DFT (r2SCAN) predicts that Sc₆IrBi₂ (space group P6̄2m) has a magnon bandwidth of 194 meV.

DFT (r2SCAN) predicts that LaIn2 (space group Imma) has a magnon bandwidth of 309 meV.

DFT (r2SCAN) gives TiVIrAl (space group F-43m) a magnon bandwidth of 216 meV.

DFT (r2SCAN) gives TiMnFeSb (space group F-43m) a magnon bandwidth of 1170 meV.

DFT (r2SCAN) gives Ba₄CrNb₃O₁₂ (space group Im3̄m) a magnon bandwidth of 148 meV.